We ran PET-OMAD-S (machine-learned potential) on MgS [F-43m] and found that its ν_H is 0.357, its speed of sound (longitudinal, polycrystalline) is 6.183 km/s, its polycrystalline transverse sound velocity is 2.918 km/s and its Debye temperature from elastic wave velocities is 346.1 K.

When NaCl-type SrO (at 9 GPa) is calculated with PBEsol, the ν_H is 0.278, the speed of sound (longitudinal, polycrystalline) is 6.407 km/s, the polycrystalline transverse sound velocity is 3.554 km/s and the Debye temperature from elastic wave velocities is 471.5 K. Experimentally, SrO (Fm-3m) at ambient pressure has a Poisson's ratio of 0.212 (300 K, Hill average of single-crystal elastic constants) and a longitudinal speed of sound of 5.674 km/s (300 K, Hill average of single-crystal elastic constants). Experimentally, SrO (rock salt, Fm-3m) at ambient pressure has a transverse speed of sound of 3.435 km/s (single crystal, 298 K, Hill average from single-crystal constants, ultrasonic pulse) and a Debye temperature of 438.1 K (298 K, from elastic constants, Hill average of single-crystal elastic constants, ultrasonic pulse).

When zinc-blende ZnO (+2% biaxial strain in the (001) plane) is calculated with PBEsol, the ν_H is 0.372, the speed of sound (longitudinal, polycrystalline) is 5.822 km/s, the polycrystalline transverse sound velocity is 2.625 km/s and the Debye temperature from elastic wave velocities is 386.5 K. Experimentally, unstrained ZnO (hexagonal, point group 6mm, P63mc) has a longitudinal speed of sound of 6400 m/s (single crystal, extensional mode). Experimentally, unstrained ZnO (wurtzite, P63mc) has a Poisson's ratio of 0.353 (single crystal, average computed from measured stiffnesses) and a Debye temperature of 400 K (300 K). Experimentally, unstrained ZnO (zincite, P63mc) has a transverse speed of sound of 2.95 km/s.

When w-BN (-0.8% biaxial strain in the (11-20) plane) is calculated with PBEsol, the ν_H is 0.131, the speed of sound (longitudinal, polycrystalline) is 16.24 km/s, the polycrystalline transverse sound velocity is 10.59 km/s and the Debye temperature from elastic wave velocities is 1923 K. Experimentally, unstrained BN (cubic, F-43m) has a Poisson's ratio of 0.12 (polycrystal, 298 K). Experimentally, unstrained BN (w-BN (wurtzite), P63mc) has a Debye temperature of 1460 K. Experimentally, unstrained BN (wurtzite, P63mc) has a longitudinal speed of sound of 16000 m/s, or 16 km/s (orientational average, inelastic X-ray scattering) and a transverse speed of sound of 11450 m/s, or 11.45 km/s (orientational average, inelastic X-ray scattering).